Calculated properties

C$_{14}$H$_9$BrN$_4$O (C2/m); r2SCAN+rVV10; cell volume per atom 11 Å3/atom
Cu2CoSiSe4 (I-42m); PBEsol; cell volume per atom 20 Å3/atom
ScAt3 (Cmcm); PET-MAD-S 1.6+D3(BJ) (machine-learned potential) (remark: doubtful: it relaxed to a cell whose proportions differ from the given one's by over 8%); cell volume per atom 36 Å3/atom
Sc2Mg3Zr2 (Cmmm); r2SCAN; cell volume per atom 24 Å3/atom